DFT results

We ran GGA-PBE on LaThTc4 (P-3m1) and found that its net moment is 0.00 μB per formula unit.